Computed values

As2 Fe1 Mg2 Rh1 (space group Ibam, No. 72) was studied in r²SCAN, where its NN Fe–As separation equals 2.46 Å, its NN Rh–As separation equals 2.59 Å and its NN Mg–As separation equals 2.69 Å.